- HfCoSi3 (Cmmm, no. 65): r2SCAN meta-GGA magnetic moment per formula unit 0.00 μB
- Pd20Zn3P6 (Fm-3m, no. 225): r2SCAN meta-GGA magnetic moment per formula unit 0.00 μB
- La3Fe2Ga3 (C2/m, no. 12): r2SCAN meta-GGA magnetic moment per formula unit 3.54 μB
- FeSbO4 (Cmmm): r2SCAN meta-GGA magnetic moment per formula unit 0.00 μB
- Ba3IrMn2O9 (R3m): rSCAN (remark: another spin order may be lower) magnetic moment per formula unit 1.00 μB
- UIr2Si2 (P4/nmm): r2SCAN meta-GGA (remark: not the ground state) magnetic moment per formula unit 2.29 μB
- Pd2AsSe (P21/c, no. 14): r2SCAN meta-GGA magnetic moment per formula unit 0.00 μB
- LiMg3InO5 (Cmcm): HSEsol magnetic moment per formula unit 0.00 μB